First-principles data

compound, symmetry, system, method, result
CrF₆ (chromium hexafluoride), R-3, under an applied pressure of 2 GPa, r2SCAN+rVV10, theoretical bandgap 1.85 eV
TlPb2Ta3O10, P4/mmm, -, HSE06, theoretical minimum direct energy gap 4.11 eV; theoretical energy gap including spin-orbit interaction 3.06 eV; theoretical SOC-corrected minimum direct gap 3.97 eV
Sc₃TaN₄, Cmmm, -, linear response in PBEsol, electron-phonon coupling constant 0.47
Pt₂Zn₄GaAl, P-6m2, -, r2SCAN, 400–700 nm absorption cross section per volume of a sphere in water in the small-particle limit 13 μm²/μm³; 700–1350 nm absorption cross section per volume of a sphere in water in the small-particle limit 7.6 μm²/μm³